Task: estimate the hybrid DFT (HSE06) result for HfMnAu4 in #12.
Answer: formation energy from the elements -0.5 eV per atom

Q: What does DFT-PBEsol give for CdGa4P4Se in R3m (remark: without LO-TO splitting)?
A: The maximum zone-center phonon frequency (no LO-TO splitting) is 367 cm-1.

Task: estimate the r²SCAN+U result for Mg2NiWO6 in #14.
Answer: second-order elastic constant C46 -1.3 GPa

Q: What does DFT (r2SCAN) give for Sc3Rh2PdGa3 in #189?
A: The intraband plasma frequency is 3.70 eV, the rms Fermi velocity ⟨v_F²⟩^(1/2) is 4.05 ×10⁵ m/s, the product of electrical resistivity ρ and carrier mean free path λ is 15.8 ×10⁻¹⁶ Ω m², the plasma frequency along the direction where it is lowest is 3.60 eV, the maximum plasma frequency is 3.89 eV and the ρ × λ (best axis) is 15.7 ×10⁻¹⁶ Ω m².

Q: What does DFT (r2SCAN) give for Ba5Au5Zn2 in #12?
A: The bulk elastic modulus is 32 GPa.

Q: What does DFT (r2SCAN) give for Mn2FeIr in #139?
A: The maximum spin moment within an atomic sphere is 3.53 Bohr magnetons.

Q: What does DFT (r2SCAN) give for MgPd5P in #123?
A: The plasma energy ħω_p is 4.2 eV, the root-mean-square Fermi velocity is 0.63 ×10⁶ m/s, the electronic density of states N(E_F) for both spin directions is 0.25 per eV per atom, the electron-phonon coupling parameter λ_ep is 0.18, the transport electron-phonon coupling constant is 0.18 and the phonon energy at 50% of the integrated transport EPC strength λ_tr is 16 meV.

Q: What does r²SCAN+SOC give for electrons in La3ONSe2 in #12?
A: The Seebeck coefficient (1e+18 cm⁻³ doping, 600 K) is -634 μV K⁻¹, the Seebeck coefficient (1e+19 cm⁻³ doping, 600 K) is -437 μV K⁻¹, the Seebeck coefficient (1e+20 cm⁻³ doping, 600 K) is -250 μV K⁻¹ and the Seebeck coefficient (1e+21 cm⁻³ doping, 600 K) is -106 μV K⁻¹.

Q: What does r²SCAN shifted to the HSE06 gap give for Ca3PtP2 in #62?
A: The calculated absorption edge offset above E_g is 0.17 eV, the energy at which direct absorption first reaches 10 per micrometre is 1.52 eV, the coefficient of direct absorption for 589 nm light is 24 per μm and the theoretical maximum power conversion efficiency of a 0.5 μm thick solar cell from direct absorption is 10.7 %.

Task: estimate the r²SCAN with HSE06 band edges result for interstitial H in Bi2Te2O5(TeO3)2 in P21/c (in the growth that favours it most) (remark: further charges may be stable).
Answer: formation energy with the Fermi level at midgap 0.54 eV

Task: estimate the DFT (r2SCAN) result for FeCo6Al5 in #164.
Answer: formation energy from the elements -0.5 eV per atom

Q: What does r²SCAN+U shifted to the HSE06 gap give for AlTiO3 in #1?
A: The RI (long-wavelength limit) is 2.10, the high-frequency dielectric constant ε_∞ is 4.43, the n at 589 nm is 2.29, the long-wavelength refractive-index anisotropy is 0.278, the birefringence Δn at 589 nm is 0.565 and the energy at which direct absorption first reaches 1 per micrometre is 2.36 eV.

Task: estimate the r²SCAN+rVV10 result for SrRhBi2 in Cmcm.
Answer: ρλ along the worst axis 49.7 ×10⁻¹⁶ Ω m²

Task: estimate the DFT (r2SCAN) result for Mn2Ni9As in #123.
Answer: bulk elastic modulus 189 GPa

Task: estimate the DFT (r2SCAN) result for Ti8In4CN3 in #164.
Answer: minimum titanium–nitrogen bond distance d_min 2.09 angstrom, minimum titanium–carbon bond distance d_min 2.11 angstrom and minimum titanium–indium bond distance d_min 2.98 angstrom

Task: estimate the hybrid DFT (HSE06) result for RbNaLi2Te2 in P4mm (remark: doubtful: it includes the strain energy of another functional's geometry).
Answer: formation energy from the elements -1.1 eV per atom

Task: estimate the hybrid DFT (HSE06) result for Rb3NaNp2Se6 in C2/m.
Answer: calculated smallest direct band-gap energy E_g,dir 2.49 eV

Q: What does DFT (r2SCAN) give for Li2GaAlSe4 in #82?
A: The mass-specific isochoric heat capacity at 298 K is 0.421 kJ/(kg K).

Q: What does r²SCAN+rVV10 give for MnTi3S8 in #166?
A: The sliding energy barrier is 2.60 meV/Å^2 and the interlayer sliding barrier (at the harder gap if there are two) is 2.60 meV/Å^2.

Q: What does DFT (r2SCAN) give for Au7Ga3Sn in C2/m?
A: The optical reflectivity R at 450 nm is 68 %, the optical reflectivity R at 550 nm is 68 %, the optical reflectivity R at 633 nm is 68 % and the optical reflectivity R at 650 nm is 68 %.

Task: estimate the DFT (r2SCAN) result for V2PtN in #194.
Answer: calculated bandgap 0.0 eV

Task: estimate the r²SCAN+SOC result for electrons in TlNdS2 in #166.
Answer: maximum power factor per unit relaxation time (PF/τ) at 300 K 26 ×10¹⁰ W/(m K² s), maximum power factor per unit relaxation time (PF/τ) at 600 K 53 ×10¹⁰ W/(m K² s) and maximum power factor per unit relaxation time (PF/τ) at 900 K 82 ×10¹⁰ W/(m K² s)

Task: estimate the PET-OMat-S (machine-learned potential) result for CaCoPtO6 in #149.
Answer: bulk elastic modulus 98 GPa

Task: estimate the r²SCAN+rVV10 result for Pd(111)/SrPd2(111).
Answer: W_sep 2.64 J/m^2, shortest interatomic distance across the interface 2.69 angstrom and work function difference (Pd minus SrPd2) 2.42 eV